First-principles data

At the HSE06 hybrid DFT level, Ag2Mo3Te3O16 in C2 shows an optical dielectric constant of 4.38, an optical index n of 2.09, an optical anisotropy Δn of 0.106, a reflectance R (hν < Eg) of 0.125 and an electronic polarizability αe of 43.3 Å³ per formula unit.
According to r2SCAN+rVV10, hcp Lu(0001) on a fcc Au(111) substrate has a work of interfacial separation of 3.90 J m⁻², a closest atomic contact across the interface of 2.70 angstrom and a work function of Lu minus that of Au of -1.63 eV.
According to HSE06 with spin–orbit coupling, the In0.375Ga0.625As–In0.3125Al0.6875As heterointerface on a (001) In0.375Ga0.625As substrate has a conduction band offset of In0.3125Al0.6875As with respect to In0.375Ga0.625As of 0.760 eV, a valence band offset of In0.375Ga0.625As with respect to In0.3125Al0.6875As of 0.348 eV, a calculated Eg(In0.375Ga0.625As) of 0.743 eV and a calculated Eg(In0.3125Al0.6875As) of 1.85 eV.
According to r2SCAN+rVV10, RbK2OBr in #123 has a conduction-band density-of-states effective mass of 0.38 m₀, an effective density of states in the conduction band at 300 K of 5.9e+18 per cm³, an energy separation to the next conduction band of 1.37 eV, a mh* of 1.3 m₀, a m*_DOS,h of 2.7 m₀ and an effective DOS Nv (T = 300 K) of 1.1e+20 per cm³.
At the r2SCAN meta-GGA level, CeAgSn in #186 shows a plasma frequency ωp of 0.50 eV, an rms band velocity at the Fermi level of 2.58 ×10⁵ m/s, a product of electrical resistivity ρ and carrier mean free path λ of 544 ×10⁻¹⁶ Ω m², a lowest Drude plasma frequency of 0.37 eV, a ħω_p (max) of 0.56 eV and a ρλ along the most favorable axis of 467 ×10⁻¹⁶ Ω m².
At the r2SCAN+U level, NiOsF6 in #148 shows a ⟨V_Bader⟩(Ni) of 8.7 Å^3, a ⟨V_Bader⟩(Os) of 11.8 Å^3 and a ⟨V_Bader⟩(F) of 13.0 Å^3.
At the HSE06 hybrid DFT level, Bi2P4O13 in C2/c shows a calculated energy gap of 6.33 eV.
According to r2SCAN+rVV10, fcc Ag(100) on a brownmillerite Ba2In2O5(100) substrate has a closest atomic contact across the interface of 2.06 angstrom and an interfacial dipole shift of -0.38 eV.
At the r2SCAN meta-GGA level, ScO2 in #12 shows a distance between nearest oxygen atoms of 1.45 angstrom and a minimum scandium–oxygen bond distance d_min of 2.11 angstrom.
At the r2SCAN meta-GGA level, CoCu in #164 shows a cobalt 3d density of states at the Fermi energy per eV per cobalt atom of 0.80 and a copper 3d density of states at the Fermi energy per eV per copper atom of 0.12.
At the r2SCAN meta-GGA level, CaCuZn in #51 shows a magnitude of e²qQ/h at the Cu site of 21.3 MHz, a highest-frequency Cu NQR line of 10.7 MHz, an EFG Vzz (Zn) of 5.66 ×10²¹ V/m², an electric field gradient asymmetry η at the zinc nucleus of 0.17, a magnitude of e²qQ/h at the Zn site of 16.7 MHz and a highest-frequency Zn NQR line of 4.98 MHz.
According to r2SCAN meta-GGA, Ga2GeSe in I-42d (at 8 GPa) has a minimum optical phonon frequency ω_min at the Γ point (imaginary modes negative) of 56.94 cm⁻¹.
According to HSE06 with spin–orbit coupling, n-type conduction in K3Y(BO3)2 in #58 has a thermopower S with 1e+18 carriers/cm³ at 900 K of -564 μV/K, a thermopower S with 1e+19 carriers/cm³ at 900 K of -367 μV/K and a thermopower S with 1e+20 carriers/cm³ at 900 K of -180 μV/K.
At the r2SCAN+rVV10 level, CsSmCdSe3 in #63 shows a conduction-band density-of-states effective mass of 0.95 m₀, an effective density of states in the conduction band at 300 K of 2.3e+19 per cm³, an energy separation to the next conduction band of 0.14 eV, a mh* of 0.86 m₀, a m*_DOS,h of 1.3 m₀ and an effective DOS Nv (T = 300 K) of 3.5e+19 per cm³.
At the r2SCAN meta-GGA level, Na2CuZnF8 in #65 shows a heat of formation of -2.20 eV per atom.
According to DFT (PBEsol), a neutral Cu-on-Al antisite in Y2Cu7Al in P-4m2 (40-atom cell, from the pure elements) has an E_form of 0.90 eV.
At the r2SCAN+U level, MnIO2 in R-3m shows an Im ε_inter at ħω = 3 eV of 2.8 and an Im ε_inter at ħω = 5 eV of 2.8.
According to r2SCAN meta-GGA, CrAgAl2 in #123 has a bulk modulus B0 of 114 GPa.
At the r2SCAN meta-GGA level, Ca5Mg2Zn in #55 shows a heat of formation of -0.07 eV per atom.
At the r2SCAN+rVV10 level, Rb3La3HfS8 in #166 shows a minimum hafnium–sulfur bond distance d_min of 2.59 angstrom, a minimum lanthanum–sulfur bond distance d_min of 2.86 angstrom and a minimum rubidium–sulfur bond distance d_min of 3.32 angstrom.
At the r2SCAN+rVV10 level, NiTiTe4 in #11 shows a calculated density of 6.67 g/cm³, an E_compound − E_competing phases of 44 meV atom⁻¹, an energy of cohesion of 3.80 eV per atom and a total density of states (TDOS) at EF of 0.38 per eV per atom.
At the r2SCAN+rVV10 level, Tl2Zr(BO3)2 in #166 shows a ⟨V_Bader⟩(Tl) of 25.6 Å^3, a ⟨V_Bader⟩(Zr) of 9.9 Å^3, a ⟨V_Bader⟩(B) of 1.6 Å^3 and a ⟨V_Bader⟩(O) of 14.8 Å^3.
At the r2SCAN meta-GGA level, Sr2BiIrO6 in #14 shows a heat of formation of -1.90 eV per atom.
According to r2SCAN meta-GGA, Ba2Pt6SiAs in #166 has a ρλ along the worst axis of 51.3 ×10⁻¹⁶ Ω m².